Simulation summary

We ran DFT (r2SCAN) on delta-plutonium and found that its interband imaginary permittivity ε″ at 0.5 eV is 80, its interband imaginary permittivity ε″ at 0.75 eV is 78, its interband imaginary permittivity ε″ at 1 eV is 112, its interband imaginary permittivity ε″ at 1.25 eV is 63, its interband imaginary permittivity ε″ at 1.5 eV is 46 and its interband imaginary permittivity ε″ at 2 eV is 36.